Calculated properties

Compound  Symmetry  Method  Result
SnZnSr  P63/mmc, #194  r²SCAN  cell volume (6 atoms) 169.3 Å³
As4Se3SBr4  Cm  rVV10  unit-cell volume (24 atoms) 646.2 Å³; volume per atom 26.92 Å³
WLuN3  Pna21, #33  r²SCAN  cell volume 233.4 Å³; number of formula units Z 4
full-Heusler InNi2Ti  -  MACE-MPA-0 (machine-learned potential)  unit-cell volume 230.1 Å³; number of formula units Z 4
TlAu6La2  P-3m1, #164  r2SCAN+rVV10+SOC  volume of the conventional unit cell (9 atoms) 200.9 Å³; volume per atom 22.33 Å³
Hg5CdSSe5  P3m1, #156  PET-MAD-S 1.6 (machine-learned potential)  cell volume V (Z = 1) 348.3 Å³
MoSeF7  P21/c, #14  r2SCAN+U+rVV10  unit-cell volume (72 atoms) 1050 Å³
FeSr2O2F2  I4/mmm, #139  MACE-MPA-0 (machine-learned potential)  unit cell volume 218.9 Å³; number of formula units Z 2
FeCoCsF7  P4/n, #85  r2SCAN+rVV10  unit cell volume 298.8 Å³; number of formula units Z 2; volume per atom 14.94 Å³
tetragonal SiS2  I-42d  r²SCAN  volume of the unit cell (Z = 4) 268.1 Å³; volume per atom 22.34 Å³
BiSb  Fm-3m  PBE+D4  volume of the conventional unit cell 249.6 Å³; number of formula units Z 4
PtAl4Sn  P4/mmm  rev-vdW-DF2  unit cell volume 120.5 Å³; number of atoms in the cell 6